AgLaMg₄ [P4/mmm, No. 123]
functional: MACE-MPA-0 (machine-learned potential)
cell volume (Z = 1): 145.3 Å³

MoHfN [I4̄m2, No. 119]
functional: r2SCAN
cell volume: 160.2 Å³
number of atoms in the cell: 12

B2 AgSc
functional: PBE
cell volume: 40.53 Å³
number of formula units Z: 1

Ga₄Zr₃HfSb₄ [I4mm, No. 107]
functional: PET-MAD-S 1.6 (machine-learned potential)
cell volume: 516.4 Å³
number of formula units Z: 2
volume per atom: 21.52 Å³

In₂AgBaGe [Imm2, No. 44]
functional: r2SCAN
cell volume: 263.2 Å³
number of formula units Z: 2
volume per atom: 26.32 Å³

SnNbHf₂ [P4/mmm, No. 123]
functional: PBEsol
cell volume (Z = 1): 80.58 Å³

SiS2 [P21/c]
functional: PET-OMAD-S+D3(BJ) (machine-learned potential)
cell volume: 250.4 Å³
number of formula units Z: 4

LiPbAs [P63mc]
functional: r2SCAN
cell volume: 179.2 Å³
number of atoms in the cell: 6